Simulation summary

Task: estimate the GGA-PBE result for hexagonal CoCu (P63/mmc).
Answer: unit-cell volume (4 atoms) 45.67 Å³

Q: What does HSE give for hexagonal WMoSe3S (P-6m2)?
A: The volume of the conventional unit cell is 268.2 Å³ and the number of atoms in the cell is 12.

Q: What does PET-OMat-S (machine-learned potential) give for PtPdIn4 (P4/mmm)?
A: The volume of the unit cell (Z = 1) is 135.7 Å³.

Task: estimate the HSE result for orthorhombic NiAl2 (Immm).
Answer: unit cell volume 85.83 Å³, number of atoms in the cell 6 and volume per atom 14.30 Å³

Task: estimate the PET-OMAD-S (machine-learned potential) result for zinc-blende HfC (F-43m).
Answer: conventional cell volume 125.0 Å³ and number of atoms in the cell 8

Task: estimate the GGA-PBE result for sillenite Bi12GeO20.
Answer: volume of the unit cell 1104 Å³ and number of atoms in the cell 66

Q: What does GGA-PBEsol give for hexagonal Nb2RuC (P63/mmc)?
A: The unit cell volume (8 atoms) is 108.3 Å³.

Task: estimate the r²SCAN result for marcasite-type NiN2.
Answer: volume of the unit cell (Z = 2) 48.36 Å³

Task: estimate the GGA-PBEsol result for rhombohedral AuGaS2 (R-3m).
Answer: cell volume (hexagonal axes, 12 atoms) 237.7 Å³

Q: What does r2SCAN+D3(BJ) give for trigonal ZrSn2Te6 (P-31c)?
A: The unit cell volume is 575.6 Å³, the number of formula units Z is 2 and the volume per atom is 31.98 Å³.

Task: estimate the GGA-PBEsol result for tetragonal NaCuClI (P4/mmm).
Answer: unit cell volume 92.33 Å³ and number of formula units Z 1

Q: What does GGA-PBE give for monoclinic Ge3Sn2SiN8 (Pm)?
A: The unit cell volume is 191.9 Å³ and the number of formula units Z is 1.